HSE06 predicts that the F 1s core level of CuNbO3F (space group P-1) has a core-electron binding energy (CEBE) measured from the VB top of 680.57 eV.